Simulation summary

Task: estimate the r2SCAN result for SrPtH2 (space group R-3m).
Answer: volume of the conventional unit cell (hexagonal axes) 201.2 Å³ and number of atoms in the cell 12